PBEsol predicts that RhCo₅ (space group #189) has a lowest optical phonon at the zone centre (negative if imaginary) of 157.8 cm⁻¹.
PET-OMat-S (machine-learned potential) predicts that YScPd₂ (space group #225) (fixed YScCu₂ cell) has a lowest optical phonon at the zone centre (negative if imaginary) of 77.75 cm⁻¹.
HSE06 gives MgHg₂Te₃ (space group #44) a lowest optical phonon at the zone centre (negative if imaginary) of 25.11 cm⁻¹.
PBEsol predicts that HfScAu₈Zn₂ (space group #2) (at 1.5 GPa) has a lowest optical phonon at the zone centre (negative if imaginary) of 42.76 cm⁻¹.
PBEsol gives Y₂InSe (space group #166) a lowest optical phonon at the zone centre (negative if imaginary) of 101.7 cm⁻¹.
r2SCAN gives ordered AlAs₀.₈Sb₀.₂ (space group #82) (uniaxially strained by +1.6% along [001]) a lowest optical phonon at the zone centre (negative if imaginary) of 106.3 cm⁻¹, a mean lattice thermal conductivity at 300 K of 48.80 W/(m K), a lattice thermal conductivity across the c axis at 300 K of 48.59 W/(m K), a lattice thermal conductivity along the c axis at 300 K of 49.20 W/(m K) and a mean lattice thermal conductivity at 300 K with a single isotope of each element of 49.50 W/(m K).
HSE06+D3 predicts that CS₂ (space group #136) (at 1.5 GPa) has a lowest optical phonon at the zone centre (negative if imaginary) of 58.64 cm⁻¹.
PBEsol0 predicts that SrMgPO₄F (space group #15) has a lowest optical phonon at the zone centre (negative if imaginary) of 51.24 cm⁻¹.
SevenNet-0 (machine-learned potential) gives CuAlGaTe₄ (space group #16) a lowest optical phonon at the zone centre (negative if imaginary) of 52.14 cm⁻¹.
PBEsol gives NaIn3P2Te2 (space group P-4m2) a lowest optical phonon at the zone centre (negative if imaginary) of 20.08 cm⁻¹.
r2SCAN gives KCdSb (space group P63/mmc) a lowest optical phonon at the zone centre (negative if imaginary) of 33.52 cm⁻¹.
MACE-MPA-0 (machine-learned potential) gives CaHgO₂ (space group #194) a lowest optical phonon at the zone centre (negative if imaginary) of 21.38 cm⁻¹.